When BaLa₂RuO₇ (P2₁/c, No. 14) is calculated with r2SCAN meta-GGA, the phonon entropy Sph(50 K) is 25 J/(mol K), the phonon entropy Sph(100 K) is 80 J/(mol K), the phonon entropy Sph(200 K) is 184 J/(mol K), the phonon entropy Sph(298 K) is 267 J/(mol K), the phonon entropy Sph(600 K) is 440 J/(mol K) and the phonon entropy Sph(1000 K) is 575 J/(mol K).